Calculated properties

Compound  Space group  System  observed  Functional  Remark  Result
ordered Mg0.5Hg0.5Se  P-4m2, no. 115  H in an interstitial position (H_i)  -  hybrid DFT (HSE06)  -  trap level E_t − E_v (0/+) 1.50 eV; trap depth E_c − E_t (0/+) 0.01 eV
La3MgCo8  R3m, no. 160  -  -  DFT (r2SCAN)  -  Mg-site V_zz -0.08 ×10²¹ V/m²; η_Q(Mg) 0.00; magnitude of C_Q(Mg) 0.407 MHz; highest pure quadrupole resonance frequency of magnesium 0.122 MHz
Hf  P63/mmc  -  Hf (hcp, P63/mmc): resistivity = 33.7 μΩ cm (298 K, commercially pure, 0.2-3% Zr)  PBEsol+SOC  -  electrical resistivity at 300 K 50.0 micro-ohm cm
CaPdBi  Pnma, no. 62  -  -  r²SCAN+rVV10, from the optical spectrum  -  free-carrier plasma frequency ω_p 3.61 eV
Cu2HgAl2S5  P1, no. 1  Cm atomic arrangement with 37% mixed pairs  -  DFT (PBEsol)  -  a-axis length 3.809 Å; b-axis length 5.375 Å; lattice constant c 10.18 Å; mass density 4.545 g/cm3; mean distance to the closest neighbouring atom 2.241 Å
Cu2Ag5  I4/mmm, no. 139  -  -  DFT (r2SCAN)  -  Cu-site V_zz 0.21 ×10²¹ V/m²; η_Q(Cu) 0.00; magnitude of C_Q(Cu) 1.09 MHz; highest pure quadrupole resonance frequency of copper 0.545 MHz
ZnFeGe2O6  P21/c  -  -  r²SCAN+U  -  magnetization M 0.00 Bohr magnetons per atom
LaNiPd  P-6m2  -  -  DFT (r2SCAN)  -  ħω_p (intraband, unscreened) 3.15 eV; lowest plasmon frequency 8.95 eV; solar energy absorption of an opaque layer 44 %; luminous transmittance of a 10 nm thick film 21 %; hyperbolic window width 0.00 eV; mean imaginary part of the interband dielectric function from 800 to 2500 nm 28
C4H16B5NO11  P1  -  -  r²SCAN+D3(BJ)  doubtful: the cell isn't fully relaxed  effective mass of electrons 0.71 m_e
Ba4InSbO8  Cmmm  -  -  DFT (r2SCAN)  -  dominant Raman mode frequency 528 1/cm; percent area of the most intense Raman band 43; scattering efficiency of the strongest Raman-active phonon 140 ×10⁻⁹ per cm per sr; Raman scattering efficiency integrated over the whole spectrum 330 ×10⁻⁹ per cm per sr; mean ε_∞ 3.97
InIrO4  I4_1md, no. 109  -  -  DFT (r2SCAN)  -  shear modulus μ 64.2 GPa; Young modulus 174 GPa; Poisson ratio 0.36; mass density 8.72 g/cm3; bulk modulus 203 GPa
ScZnGa  P63/mmc  -  -  DFT (r2SCAN)  -  shortest Zn–Ga distance 2.47 Å; shortest Sc–Zn distance 2.96 Å